Simulation summary

We ran HSE06 + SOC on electron carriers in PtGeSeS2 (space group C2/m, no. 12) and found that its Seebeck coefficient at 300 K (doping 1e+18 per cm³) is -376 μV/K, its Seebeck coefficient at 300 K (doping 1e+19 per cm³) is -188 μV/K and its Seebeck coefficient at 300 K (doping 1e+20 per cm³) is -58 μV/K.

We ran HSE06 + SOC on electron carriers in SrSb2F12 (space group P-1, no. 2) and found that its Seebeck coefficient at 300 K (doping 1e+18 per cm³) is -453 μV/K, its Seebeck coefficient at 300 K (doping 1e+19 per cm³) is -259 μV/K and its Seebeck coefficient at 300 K (doping 1e+20 per cm³) is -96 μV/K.

When electron carriers in BaZnAsF (space group P4/nmm, no. 129) is calculated with HSE06 + SOC, the Seebeck coefficient at 300 K (doping 1e+18 per cm³) is -371 μV/K, the Seebeck coefficient at 300 K (doping 1e+19 per cm³) is -185 μV/K and the Seebeck coefficient at 300 K (doping 1e+20 per cm³) is -50 μV/K.

We ran r²SCAN + SOC on electrons in TlInS2-III (space group P63/mmc) (remark: The undoped crystal's own electrons and holes change the coefficient by 10 μV/K or more up to 10¹⁸ per cm³ at 600 K and up to 10¹⁹ at 900 K, and the second set's often at heavier doping and lower temperature too. Those values hang on the gap, and on giving electrons and holes the same relaxation time. r2SCAN usually makes a gap too narrow. HSE06 gives these bands a gap of 0.82 eV) and found that its Seebeck coefficient at 300 K (doping 1e+18 per cm³) is -416 μV/K, its Seebeck coefficient at 300 K (doping 1e+19 per cm³) is -224 μV/K and its Seebeck coefficient at 300 K (doping 1e+20 per cm³) is -74 μV/K.

We ran r²SCAN + SOC on p-type conduction in SrInTaO5 (space group C2/c, no. 15) and found that its Seebeck coefficient at 300 K (doping 1e+18 per cm³) is 692 μV/K, its Seebeck coefficient at 300 K (doping 1e+19 per cm³) is 494 μV/K, its Seebeck coefficient at 300 K (doping 1e+20 per cm³) is 298 μV/K and its Seebeck coefficient at 300 K (doping 1e+21 per cm³) is 117 μV/K.

We ran r²SCAN + SOC on p-type conduction in tin(II) chloride phosphate (space group Ama2, no. 40) and found that its Seebeck coefficient at 300 K (doping 1e+18 per cm³) is 470 μV/K, its Seebeck coefficient at 300 K (doping 1e+19 per cm³) is 278 μV/K, its Seebeck coefficient at 300 K (doping 1e+20 per cm³) is 133 μV/K and its Seebeck coefficient at 300 K (doping 1e+21 per cm³) is 54 μV/K.

When electron carriers in thallium hexafluoroarsenate (space group R-3, no. 148) is calculated with HSE06 + SOC, the Seebeck coefficient at 300 K (doping 1e+18 per cm³) is -569 μV/K, the Seebeck coefficient at 300 K (doping 1e+19 per cm³) is -372 μV/K, the Seebeck coefficient at 300 K (doping 1e+20 per cm³) is -185 μV/K and the Seebeck coefficient at 300 K (doping 1e+21 per cm³) is -56 μV/K.

We ran r²SCAN + SOC on electrons in Ca2InNbO6 (space group P21/c) and found that its Seebeck coefficient at 300 K (doping 1e+18 per cm³) is -514 μV/K, its Seebeck coefficient at 300 K (doping 1e+19 per cm³) is -320 μV/K, its Seebeck coefficient at 300 K (doping 1e+20 per cm³) is -160 μV/K and its Seebeck coefficient at 300 K (doping 1e+21 per cm³) is -69 μV/K.

We ran r²SCAN + SOC on p-type conduction in magnesium alanate (space group P-3m1, no. 164) and found that its Seebeck coefficient at 300 K (doping 1e+18 per cm³) is 697 μV/K, its Seebeck coefficient at 300 K (doping 1e+19 per cm³) is 499 μV/K, its Seebeck coefficient at 300 K (doping 1e+20 per cm³) is 303 μV/K and its Seebeck coefficient at 300 K (doping 1e+21 per cm³) is 132 μV/K.

We ran HSE06 + SOC on electrons in LiGaSi2O6 (space group C2/c) and found that its Seebeck coefficient at 300 K (doping 1e+18 per cm³) is -390 μV/K, its Seebeck coefficient at 300 K (doping 1e+19 per cm³) is -200 μV/K and its Seebeck coefficient at 300 K (doping 1e+20 per cm³) is -62 μV/K.

When p-type conduction in sodium thiocyanate (space group Pnma, no. 62) is calculated with HSE06 + SOC, the Seebeck coefficient at 300 K (doping 1e+18 per cm³) is 649 μV/K, the Seebeck coefficient at 300 K (doping 1e+19 per cm³) is 451 μV/K, the Seebeck coefficient at 300 K (doping 1e+20 per cm³) is 255 μV/K and the Seebeck coefficient at 300 K (doping 1e+21 per cm³) is 79 μV/K.

When electron carriers in InAl3P4 (space group P-43m, no. 215) is calculated with r²SCAN + SOC, the Seebeck coefficient at 300 K (doping 1e+18 per cm³) is -510 μV/K, the Seebeck coefficient at 300 K (doping 1e+19 per cm³) is -313 μV/K, the Seebeck coefficient at 300 K (doping 1e+20 per cm³) is -134 μV/K and the Seebeck coefficient at 300 K (doping 1e+21 per cm³) is -39 μV/K.